Simulation summary

| compound | symmetry | case | method | remark | result | experiment |
|---|---|---|---|---|---|---|
| Li5KSe3 | Imm2, No. 44 | - | r2SCAN+rVV10 | - | net spin moment 0.00 Bohr magnetons per atom | - |
| HgTe | P-1 | - | DFT-r2SCAN | - | net spin moment 0.00 Bohr magnetons per atom | - |
| CdCl2-type cadmium bromide | - | +4.5% [11-20] uniaxial strain, lateral dimensions fixed | HSE06@PBE | - | theoretical direct band gap 3.776 eV | unstrained CdBr2 (R-3m): band gap = 4.5 eV |
| ordered Ga0.5Al0.5N | P4/mmm, No. 123 | uniaxial strain ε = -3% along [001] | PET-OMat-S (machine-learned potential) | - | lowest optical phonon frequency at Γ (imaginary shown as negative) 201.5 cm-1; lattice thermal conductivity at 300 K, averaged over x, y and z 18.14 W m-1 K-1; κ_lat ⊥ c at 300 K 19.89 W m-1 K-1; lattice thermal conductivity parallel to c (300 K) 14.64 W m-1 K-1; average lattice thermal conductivity of the isotopically pure crystal at 300 K 18.27 W m-1 K-1 | - |
| Li3AgS2 | Ibam | - | r2SCAN+rVV10 | - | net spin moment 0.00 Bohr magnetons per atom | - |
| CaSn2As2 | R-3m | - | r2SCAN with spin-orbit coupling | - | E_inv (r2SCAN, negative for inverted bands) -0.19 eV | - |
| Li2AgAu | Fm-3m, No. 225 | - | DFT (LDA) | - | C44 45.59 GPa; VRH Poisson's ratio 0.389 | - |
| NiUGe | Imm2, No. 44 | - | DFT-r2SCAN | - | theoretical band gap 0.00 eV | - |
| TaHfC2 | P4/mmm | on the lattice of TaNbC2 | DFT (LDA) | - | K0 384 GPa | - |
| ordered Na0.5Li0.5NbO3 | R3, No. 146 | -2.4% [0001] uniaxial strain, lateral dimensions fixed | GLLB-SC | - | orientationally averaged effective hole mass (harmonic average) 2.704 m_e | - |
| ordered Sb2Se1.5Te1.5 | C2/m, No. 12 | - | PBE+D3(BJ) | - | ΔHf -0.19 eV per atom | - |
| half-Heusler SnPdTi | F-43m, No. 216 | temperature: 300, doping: 20 | scattering in proportion to the density of states in r2SCAN with spin-orbit coupling | - | n-type Seebeck coefficient S (n = 10²⁰ cm⁻³, T = 300 K, scattering rate ∝ DOS) -164 uV/K; p-type Seebeck coefficient S (10²⁰ cm⁻³, 300 K, DOS-proportional scattering) 196 uV/K | - |
| TaRu2Ti | P4/mmm, No. 123 | - | PET-OMat-S (machine-learned potential) | without LO-TO splitting | highest optical phonon frequency at Γ 245 cm-1 | - |
| Ga2AlNP2 | Imm2 | - | RPBE | doubtful: it includes the strain energy of another functional's geometry | ΔHf -0.32 eV per atom | - |
| ordered ZnTe0.5Se0.5 | R3m, No. 160 | - | DFT-HSE06 | - | theoretical band gap 1.55 eV | ZnTe0.5Se0.5 (alloy, F-43m): band gap = 2.3 eV |
| PdSr2S3 | Immm, No. 71 | - | DFT-r2SCAN | - | ρ 4.350 g/cm³; mean NN distance 2.573 Å; lattice parameter a 4.067 Å; length of lattice vector b 4.667 Å; lattice parameter c 15.20 Å; average S-site bond length (first coordination sphere) 2.366 Å | - |